DFT results

Crystal & Symmetry & Theory & Width of hyperbolic range [eV] & Mean interband ε2 from 800 to 2500 nm \\
\hline
La$_2$Ag$_2$Au & Amm2 & DFT-r2SCAN & 0.00 & 43 \\
YPd$_4$In$_8$ & I4/mmm & DFT-r2SCAN & 0.00 & 37 \\
Ta4Nb4Mo3 & C2/m & DFT-r2SCAN & 0.00 & 35 \\
Y6Sb5Se & C2/m & r²SCAN+rVV10 & 0.00 & 3.2 \\